When Mn1 O6 V1 W1 (space group P1̄, #2) is calculated with HSE06 hybrid DFT, the computed least direct gap is 2.72 eV and the computed band gap with spin-orbit coupling is 2.64 eV.